First-principles data

hexagonal Na2S [P-62m] by r2SCAN+rVV10 -> calculated electronic band gap 2.65 eV
orthorhombic ordered Ta0.5Nb2.5Te2 [Cmmm] by r2SCAN+rVV10 -> spin polarization of the current (negative for minority spin) 0.0 %, RMS Fermi velocity vF,rms 5.49 10⁵ m/s, ωp,min over all directions 1.46 eV, ρλ 17.5 10⁻¹⁶ Ω m², best-axis ρλ product 12.2 10⁻¹⁶ Ω m², highest ρλ among the transport axes 106.6 10⁻¹⁶ Ω m²
monoclinic Be4N4Si [Pm] by DFT-PBE -> volume per atom 7.6 Å3/atom
tetragonal KSTe [I-42d] by r2SCAN+rVV10 -> mass density 3.39 g/cm3, energy relative to competing phases 48 meV atom⁻¹, cohesive energy per atom 2.95 eV per atom
orthorhombic La4O4Se3 [Amm2] by an optimally tuned hybrid (PBE-based) -> tuned fraction of short-range exact exchange 29.9 %, spread of the WF selected for tuning 2.66 Å²
LiLa2SbO6 [P21/c] by DFT-HSE06 -> magnetic moment 0.00 Bohr magnetons per atom
ClNa by PW91 -> calculated electronic band gap 5.21 eV; vs measured: band gap = 8.8 eV (cubic)
tetragonal Al2GaN3 [I4/mmm], -2.25% (100) biaxial strain by DFT-r2SCAN (remark: doubtful) -> direction-averaged hole mass mh (harmonic mean) 0.602 m0
cubic perovskite CdCsF3 [Pm-3m], -1% (001) biaxial strain by DFT-PBEsol -> lowest zone-centre optic mode frequency (negative when imaginary) 78.23 cm⁻¹
cubic As2Mn [Pa-3] by DFT-r2SCAN -> mass density 6.10 g/cm3, energy relative to competing phases 46 meV atom⁻¹, cohesive energy per atom 3.24 eV per atom, electronic density of states at the Fermi level N(EF) 0.17 per eV per atom
monoclinic C4LaTb [C2/m] by DFT-PBEsol -> thermal pressure coefficient at room temperature (PBEsol) 3.00 MPa/K
rhombohedral K4PtS2 [R-3m] by DFT-HSE06 -> magnetic moment 0.00 Bohr magnetons per atom
monoclinic AuGd2LiO6 [P2_1/c] by DFT-PBE -> mass density 8.42 g/cm3, energy relative to competing phases 51 meV atom⁻¹, cohesive energy per atom 5.13 eV per atom
Cs2TiAs2 [Ibam] by r2SCAN+rVV10 -> formation energy per atom -0.84 eV per atom
Sn2SI2 [R-3m] by DFT-r2SCAN -> mh* along the heaviest direction 0.37 m0, splitting between the top two valence bands at the VBM 1.78 eV, minimum interband spacing to the next-higher band over near-edge electron states 0.71 eV, smallest energy separation to the next band among states near the valence band maximum 1.64 eV, ⟨mh*⟩ parallel to the layers (r²SCAN) 0.22 m0
trigonal SSeSn [P-3m1], 2D sheet, 2 monolayers by MACE-MPA-0+D3(BJ) (machine-learned potential) -> energy of cleavage 0.39 J/m²